At the r²SCAN with spin–orbit coupling level, n-type conduction in TlBe2F5 (space group C2/c) shows a Seebeck coefficient (1e+18 cm⁻³ doping, 300 K) of -471 μV K⁻¹, a Seebeck coefficient (1e+19 cm⁻³ doping, 300 K) of -277 μV K⁻¹ and a Seebeck coefficient (1e+20 cm⁻³ doping, 300 K) of -113 μV K⁻¹.
According to HSE06 with spin–orbit coupling, n-type conduction in Ba2ScGaO5 (space group Imma) has a Seebeck coefficient (1e+18 cm⁻³ doping, 300 K) of -425 μV K⁻¹, a Seebeck coefficient (1e+19 cm⁻³ doping, 300 K) of -233 μV K⁻¹, a Seebeck coefficient (1e+20 cm⁻³ doping, 300 K) of -81 μV K⁻¹ and a Seebeck coefficient (1e+21 cm⁻³ doping, 300 K) of -20 μV K⁻¹.
According to r²SCAN with spin–orbit coupling, n-type conduction in SrAl2SiO3N2 (space group P2_12_12_1) has a Seebeck coefficient (1e+18 cm⁻³ doping, 300 K) of -374 μV K⁻¹, a Seebeck coefficient (1e+19 cm⁻³ doping, 300 K) of -187 μV K⁻¹ and a Seebeck coefficient (1e+20 cm⁻³ doping, 300 K) of -55 μV K⁻¹.
According to HSE06 with spin–orbit coupling, holes in half-Heusler yttrium palladium bismuthide has a Seebeck coefficient (1e+18 cm⁻³ doping, 300 K) of 103 μV K⁻¹, a Seebeck coefficient (1e+19 cm⁻³ doping, 300 K) of 160 μV K⁻¹ and a Seebeck coefficient (1e+20 cm⁻³ doping, 300 K) of 52 μV K⁻¹.